Simulation summary

According to HSE06+SOC, WMo₃Se₄S₄ (space group P3m1) has an intrinsic carrier concentration at 600 K of 1.1e+16 cm^-3 and an intrinsic carrier concentration at 900 K of 3.7e+17 cm^-3.

According to HSE06, the barium europium oxide Ba₂EuO₄ (space group I4/mmm) has a calculated single-spin-channel band gap of 4.97 eV.

According to PBEsol, with the gap widened to HSE06's, SnSi (space group F-43m) (carriers: electrons) has an ion-clamped dielectric constant (E_g increased to the HSE06 value) of 15.1 and an ε_static (E_g widened to the HSE06 value) of 15.3.

At the r2SCAN+rVV10 level, the perovskite YCrO₃ (100)/orthorhombic YFeO₃ (100) interface shows an interfacial work of separation of 3.47 J/m2, a smallest cross-interface atomic separation of 1.99 Å and an interface dipole potential of -0.00973 eV.

According to r2SCAN+rVV10 with HSE06 band edges, the tetragonal PbTiO₃ (100)/orthorhombic Sb₂S₃ (101) interface has a valence-band edge of PbTiO₃ above that of Sb₂S₃ of -1.15 eV and a conduction-band edge of PbTiO₃ above that of Sb₂S₃ of -0.08 eV.

According to r2SCAN, YMg9Au3 (space group C2/m) has a G of 29.1 GPa, an elastic modulus of 75.6 GPa, a Poisson's ratio of 0.30, a calculated density of 5.58 g/cm^3, an inverse volume compressibility of 62.2 GPa and a Ranganathan–Ostoja-Starzewski anisotropy index of 0.61.

According to r2SCAN, the sodium scandium ruthenium oxide Na₂Sc₂RuO₆ (space group C2/m) has an electron mass 8° off the a-axis of 12 mₑ, an electron effective mass along [010] of 23 mₑ and a m_e* (8° from c*) of 37 mₑ.

At the r2SCAN level, a Zr/c-BN (110) stack shows an interface energy E_int of 0.74 J/m2.

According to r2SCAN+rVV10, a neutral vacant bismuth site in intermetallic La₂NiBi (space group Pnma) (Bi-rich) has a ΔE_f of 3.7 eV.

According to r2SCAN, Ti₄GaPN₂ (space group P-6m2) has an Im ε_inter at ħω = 0.5 eV of 70, an Im ε_inter at ħω = 0.75 eV of 53, an Im ε_inter at ħω = 1 eV of 37, an Im ε_inter at ħω = 1.25 eV of 28, an Im ε_inter at ħω = 1.5 eV of 26 and an Im ε_inter at ħω = 2 eV of 23.

According to r2SCAN, intermetallic Au₂ZnIn₃ (space group Pn-3m) has a calculated density of 10.00 g/cm^3, an average nearest-neighbor distance ⟨d_NN⟩ of 2.788 Å, a unit cell dimension a of 6.438 Å and an average In-site bond length (4 nearest neighbors) of 2.788 Å.

At the r2SCAN level, the yttrium rhodium silicide Y₂Rh₃Si (space group R-3m) shows a DOS within ~0.4 eV of E_F of 0.482 states/eV per atom.

According to r2SCAN, intermetallic RuPd₂Pt₈ (space group C2/m) has a plasma frequency ω_p of 4.83 eV, a r.m.s. Fermi speed of 3.29 ×10⁵ m/s, a figure of merit ρ_0λ of 8.57 ×10⁻¹⁶ Ω m², a minimum plasma energy ħω_p of 4.55 eV, a maximum plasma frequency of 5.07 eV and a ρ × λ (best axis) of 7.81 ×10⁻¹⁶ Ω m².

According to r2SCAN+rVV10, NpCCl (space group C2/m) has a ΔE_hull of 0.0 meV per atom, an E_coh of 5.99 eV per atom, a calculated density of 7.66 g/cm^3 and a formation energy E_f calculated with spin–orbit coupling (SOC) of -1.277 eV per atom.

At the r2SCAN+rVV10 with HSE06 band edges level, R-3c RhF3(01-12) on P21 HfZrO4(001) [ferroelectric hafnia (100)] shows a valence-band edge of RhF₃ above that of HfZrO₄ of -0.08 eV and a conduction-band edge of RhF₃ above that of HfZrO₄ of -2.60 eV.

At the r2SCAN+rVV10 level, La₄RuSe₂S (space group P2/m) shows a L* of 65, a CIELAB a* of -5, a b* value of -2 and a chroma in the CIE L*a*b* colour space of 5.